Simulation summary

| Compound | Symmetry | Method | Result |
|---|---|---|---|
| BiSbSeTe2 | C2 | DFT (PBEsol) | unit cell volume 610.1 Å³; number of formula units Z 4 |
| PtS2SnTe2 | P-1, No. 2 | rev-vdW-DF2 | unit cell volume (Z = 2) 298.6 Å³; volume per atom 24.88 Å³ |